CsCuMn2I8 (P-3) by r2SCAN+U+rVV10 -> main component Vzz of the EFG tensor at Cs 0.05 ×10²¹ V/m², EFG asymmetry (Cs) 0.00, unsigned quadrupole coupling constant (QCC) of Cs 0.0040 MHz, highest Cs NQR frequency 0.0009 MHz, main component Vzz of the EFG tensor at Cu -0.36 ×10²¹ V/m², EFG asymmetry (Cu) 0.00
Ho3Ni6Ga2 (Im-3m) by r²SCAN -> main component Vzz of the EFG tensor at Ni -3.06 ×10²¹ V/m², EFG asymmetry (Ni) 0.02, unsigned quadrupole coupling constant (QCC) of Ni 12.0 MHz, highest Ni NQR frequency 5.99 MHz, main component Vzz of the EFG tensor at Ga 5.03 ×10²¹ V/m², EFG asymmetry (Ga) 0.00